Compound & Space group & Functional & Result \\
\hline
SSe5Sr2Zr2 & Amm2, No. 38 & DFT (PBE) & conventional cell volume (20 atoms) 557.6 Å³ \\
In2Na2S6Si & Cc, No. 9 & DFT (PBEsol) & conventional cell volume (Z = 4) 1093 Å³; volume per atom 24.83 Å³ \\
CaRbSe4U2 & R-3m, No. 166 & DFT (PBE) & conventional cell volume (hexagonal axes) 671.5 Å³; number of formula units Z 3 \\
LaCu4Pd & F-43m & r2SCAN meta-GGA & conventional cell volume (24 atoms) 369.0 Å³ \\
Ga3InSb4 & P3m1, No. 156 & PBE+D3(BJ) & conventional cell volume 242.9 Å³; number of formula units Z 1 \\
MnO5PTl & Pnma, No. 62 & r²SCAN+U & conventional cell volume (Z = 4) 439.7 Å³ \\
AlCl4O2W & C2/m, No. 12 & r²SCAN+U+rVV10 & conventional cell volume (Z = 2) 298.2 Å³ \\
BiCa3In6Sb2 & C2/m, No. 12 & DFT (PBEsol) & conventional cell volume 630.3 Å³; number of atoms in the cell 24 \\
MoN4Sc3 & P2/c, No. 13 & r2SCAN meta-GGA & conventional cell volume (Z = 2) 174.4 Å³ \\
SrMg2As2 & P-3m1 & r²SCAN+D4 & conventional cell volume (5 atoms) 123.9 Å³ \\
C7H13FeNO9 & P-1, No. 2 & r²SCAN+U+rVV10 & conventional cell volume (62 atoms) 529.5 Å³; volume per atom 8.540 Å³ \\
GdGaO3 & Pnma & PBE0 & conventional cell volume 224.4 Å³; number of atoms in the cell 20 \\